Computed values

compound  space group  system  method  result
B6 Ca1 Cr1 V1  Imm2, No. 44  -  MACE-MPA-0 (machine-learned potential)  G_VRH 155.5 GPa; aggregate Young's modulus Y (VRH) 376.0 GPa; maximum phonon frequency at Γ (simulation cell) 833.1 cm^-1; ΔH_mix relative to CaCr2B6 (Immm) and CaV2B6 (Immm) -2.587 meV atom⁻¹; Hill-averaged Poisson ratio 0.209; longitudinal sound speed in the polycrystalline material 10.22 km/s
Cs3AuSi4  Pmmn  at 300 K  r²SCAN  κL 0.54 W/m·K; lattice thermal conductivity κ_pure of isotopically pure material 0.54 W/m·K; lattice thermal conductivity at a crystallite size of 100 nm 0.43 W/m·K; lattice thermal diffusivity 0.49 mm²/s; CV per unit volume 1.09 MJ/(m³ K); anharmonic phonon linewidth as a percentage of phonon frequency (weighted by heat capacity) 4.6